DFT results

Task: estimate the r2SCAN result for rhombohedral GeScTeZr (R3m, rhombohedral).
Answer: density 6.05 g/cc, formation energy ΔEcp relative to the most competing phases 122 meV/atom, cohesive energy 5.01 eV per atom and electronic density of states at the Fermi level N(EF) 0.46 per eV per atom

Q: What does r2SCAN give for cubic GaO6Sc3 (Ia-3, cubic)?
A: The density is 4.38 g/cc, the formation energy ΔEcp relative to the most competing phases is 45 meV/atom and the cohesive energy is 6.57 eV per atom.

Q: What does HSE06 give for trigonal Al12CuLi8Na3O24 (P-3m1, trigonal)?
A: The density is 3.68 g/cc and the formation energy ΔEcp relative to the most competing phases is 35 meV/atom.

Q: What does r2SCAN give for orthorhombic Cu3O5Sr2 (Cmmm, orthorhombic)?
A: The density is 5.63 g/cc, the formation energy ΔEcp relative to the most competing phases is 7 meV/atom and the cohesive energy is 4.65 eV per atom.

Q: What does r2SCAN give for CoTe (P63/mmc) (no spin)?
A: The density is 8.99 g/cc, the cohesive energy is 3.42 eV per atom and the electronic density of states at the Fermi level N(EF) is 0.687 per eV per atom.
Experimentally, CoTe (hexagonal, P63/mmc) has a density of 8.8 g/cm³ (298 K).

Task: estimate the r2SCAN result for orthorhombic HgNaTi (Pmmn, orthorhombic).
Answer: density 6.70 g/cc, formation energy ΔEcp relative to the most competing phases 57 meV/atom, cohesive energy 2.21 eV per atom and electronic density of states at the Fermi level N(EF) 0.64 per eV per atom

Task: estimate the r2SCAN result for tetragonal Tc2TlZr3 (P4/mmm, tetragonal).
Answer: density 9.60 g/cc, formation energy ΔEcp relative to the most competing phases -13 meV/atom, cohesive energy 5.64 eV per atom and electronic density of states at the Fermi level N(EF) 0.56 per eV per atom

Task: estimate the PBEsol result for cubic Ag12Al4Ge16Mg13 (I-43m, cubic).
Answer: density 5.18 g/cc, formation energy ΔEcp relative to the most competing phases 160 meV/atom and electronic density of states at the Fermi level N(EF) 0.40 per eV per atom

Q: What does PBEsol give for rhombohedral F6HfSr (R-3, rhombohedral)?
A: The density is 3.722 g/cc, the average nearest-neighbor distance is 2.043 angstrom, the cell length a is 6.211 angstrom, the unit-cell edge length c is 15.23 angstrom and the Hf-site bond length averaged over the 6 nearest neighbours is 1.992 angstrom.

Task: estimate the r2SCAN+rVV10 result for orthorhombic CdGe11Se12 (Pmc2_1, orthorhombic).
Answer: density 5.38 g/cc, formation energy ΔEcp relative to the most competing phases 31 meV/atom and cohesive energy 3.52 eV per atom

Q: What does r2SCAN give for monoclinic Ca3Li4N6Si2 (C2/m, monoclinic)?
A: The density is 2.87 g/cc, the formation energy ΔEcp relative to the most competing phases is -28 meV/atom and the cohesive energy is 4.53 eV per atom.

Q: What does r2SCAN+rVV10 give for rhombohedral AlBe6F30H4In4K6NNa4 (R3m, rhombohedral)?
A: The density is 3.34 g/cc and the cohesive energy is 4.48 eV per atom.